compound & symmetry & system & theory & remark & result \\
\hline
Ca-Rh-Sn compound Ca$_{3}$Rh$_{2}$Sn$_{7}$ & Cmmm & - & r2SCAN & - & width of the hyperbolic region 0.00 eV; mean imaginary dielectric constant ε₂ due to interband transitions at wavelengths of 800 to 2500 nm 36 \\
SrCu3O4 & Cmmm & -1.5% uniaxial strain along [010], other dimensions held & PBEsol & doubtful & E$_{strained}$ − E$_{unstrained}$ 2.864 meV per atom; uniaxial stress (tension positive) -4.753 GPa \\